CdZnTe2 (112) [P-4m2] [zincblende (110)] covered by InGaSb2 (112) [P-4m2] [zincblende (110)], fit 2; r2SCAN+rVV10; separation work: 0.97 J m⁻²; smallest atom-to-atom distance between the two slabs: 2.62 Å; interface dipole barrier: -0.11 eV